DFT results

Q: What does r²SCAN give for aluminate sodalite Cd4Al6O12S (temperature: 600 K)?
A: The isochoric heat capacity is 2.48 MJ/(m³ K) and the cubic forces at classical thermal displacements percent of harmonic is 22.

Q: What does r²SCAN give for HgCdO2 [R-3m, No. 166] (temperature: 600 K)?
A: The isochoric heat capacity is 2.41 MJ/(m³ K) and the cubic forces at classical thermal displacements percent of harmonic is 29.

Task: estimate the r²SCAN result for BaSb2B2O7 [R32] (at 300 K).
Answer: isochoric heat capacity 2.02 MJ/(m³ K)

Q: What does r²SCAN give for GaPO3S [P1, No. 1] (temperature: 300 K)?
A: The isochoric heat capacity is 1.71 MJ/(m³ K).

Q: What does r²SCAN give for BiTiSbO6 [P312] (at 300 K)?
A: The isochoric heat capacity is 2.43 MJ/(m³ K) and the cubic forces at classical thermal displacements percent of harmonic is 14.

Q: What does r²SCAN give for Cs2B12Cl12 [R-3, No. 148] (temperature: 300 K)?
A: The isochoric heat capacity is 1.21 MJ/(m³ K).

Task: estimate the r²SCAN result for CuB2S4O16 [P-1, No. 2] (temperature: 300 K).
Answer: isochoric heat capacity 2.01 MJ/(m³ K)

Task: estimate the r²SCAN result for EuB2O4 [Pbcn, No. 60] (temperature: 300 K).
Answer: isochoric heat capacity 2.07 MJ/(m³ K)

Q: What does r²SCAN give for GaP3O9 [P21/c, No. 14] (temperature: 600 K)?
A: The isochoric heat capacity is 2.39 MJ/(m³ K).

Q: What does r2SCAN+rVV10 give for Pd(SO4)2 [C2/m] (at 600 K)?
A: The isochoric heat capacity is 2.77 MJ/(m³ K).

Q: What does r2SCAN+U give for ZnCrF6 [R-3, No. 148] (temperature: 300 K)?
A: The isochoric heat capacity is 2.87 MJ/(m³ K).